{"formula": "MgNi₂Bi₄", "sg": "Cmcm, orthorhombic", "case": "Bi 4f, reference: bismuth, in space group 166", "xc": "DFT-r2SCAN", "binding energy with respect to E_F [eV]": 156.81, "core-level binding energy shift [eV]": -0.19, "ΔBE (initial-state contribution) [eV]": 0.07, "final-state part of the XPS binding energy shift [eV]": -0.26}
{"formula": "Se₈Te₃O", "sg": "C2, monoclinic", "xc": "r2SCAN+rVV10", "remark": "doubtful: it relaxed to a cell whose proportions differ from the given one's by over 8%", "atomic volume [Å³ per atom]": 28.6}
{"formula": "bilayer Cr3Se4", "xc": "r2SCAN+rVV10", "layer-breathing force constant per unit area (K_z) [GPa/nm]": 56.7, "interlayer shear force constant per unit area [GPa/nm]": 19.0, "vertical separation Δz from the lower layer's top atom to the upper layer's bottom atom [Å]": 3.013}
{"formula": "Co₁₃Ga₉", "sg": "C2/m, monoclinic", "xc": "DFT-r2SCAN", "avg. Bader charge (Co) [e]": -0.18, "avg. Bader charge (Ga) [e]": 0.26}
{"formula": "HgZn₂SSe₂(0 1 0)", "sg": "Cm, monoclinic", "case": "film thickness 4.0 Å", "xc": "DFT-PBEsol", "surface electron affinity χ [eV]": 3.78}
{"formula": "Ba₂CePaS₆", "sg": "P2₁/c, monoclinic", "xc": "r2SCAN+rVV10 shifted to the HSE06 gap", "threshold energy for direct absorption of 1 per micrometer [eV]": 3.06, "calculated onset–gap separation (E_onset − E_gap) [eV]": 0.13, "threshold energy for direct absorption of 10 per micrometer [eV]": 5.09, "absorption coefficient at 589 nm from direct transitions [per μm]": 0.00, "ideal solar conversion efficiency of a 0.5 micron thick PV cell without phonon-assisted absorption [%]": 3.0}
{"formula": "half-Heusler LiInGe", "case": "hole transport", "xc": "r2SCAN + spin-orbit coupling", "remark": "The undoped crystal's own electrons and holes change the coefficient by 10 μV/K or more up to 10¹⁸ per cm³ at 300 K, up to 10¹⁹ at 600 K and up to 10²⁰ at 900 K, and the second set's often at heavier doping and lower temperature too. Those values, of which some even have their sign reversed, hang on the gap, and on giving electrons and holes the same relaxation time. r2SCAN can close a real gap", "maximum power factor divided by relaxation time at 300 K with a Seebeck coefficient magnitude of at least 100 μV/K [×10¹⁰ W/(m K² s)]": 7.3}
{"formula": "Cu2MgSiSe4", "sg": "Pmn21", "case": "(120) surface, ending in CuSe over MgSe and Se, from the bulk band edges", "xc": "DFT-r2SCAN", "valence band maximum below the vacuum level [eV]": 4.96}